| compound | space group | case | theory | remark | ΔE_c relative to GaAs (HSE06) [eV] | HSE06 valence band offset (hole barrier) from GaAs [eV] | HSE06 limiting barrier height from GaAs at the most stable surface [eV] |
|---|---|---|---|---|---|---|---|
| BaNiTeO6 | P312 | (0001) surface | band alignment (HSE06, as a correction to r2SCAN+U) | a learned potential puts a cut that couldn't be used 0.21 J/m² lower | 2.27 | -0.47 | -0.47 |